Simulation summary

According to r²SCAN, monoclinic SrCu2In2 (C2/m, No. 12) has an absorption of a small sphere in water (400 to 700 nm) of 23 μm²/μm³ and an absorption of a small sphere in water (700 to 1350 nm) of 5.5 μm²/μm³. According to r²SCAN, tetragonal TiCr2Mn3 (P4/mmm, No. 123) has an absorption of a small sphere in water (400 to 700 nm) of 14 μm²/μm³ and an absorption of a small sphere in water (700 to 1350 nm) of 7.7 μm²/μm³. According to r²SCAN, Sc4Zn3Si (R-3m) has an absorption of a small sphere in water (400 to 700 nm) of 15 μm²/μm³ and an absorption of a small sphere in water (700 to 1350 nm) of 4.5 μm²/μm³. According to r²SCAN, rhombohedral HfTiCN (R3m, No. 160) has an absorption of a small sphere in water (400 to 700 nm) of 16 μm²/μm³ and an absorption of a small sphere in water (700 to 1350 nm) of 15 μm²/μm³.